Within r2SCAN+SOC, LuPd (Cmcm) is found to have a conventional cell volume of 166.3 Å³ and a number of atoms in the cell of 8.